Simulation summary

Hf₂Ta₂CN₃ (P3̄m1, trigonal) was studied in r²SCAN, where its unit cell volume (8 atoms) equals 89.49 Å³.
Within r²SCAN, La₂Ir₂Zn (Immm, orthorhombic) is found to have a unit cell volume of 220.3 Å³ and a number of atoms in the cell of 10.
Within r²SCAN, Ag2ZnAl (Pmm2) is found to have a unit cell volume (4 atoms) of 64.16 Å³ and a volume per atom of 16.04 Å³.
Ta₃VS₁₀ (Cm, monoclinic) was studied in GGA-PBEsol, where its unit cell volume (Z = 2) equals 686.9 Å³.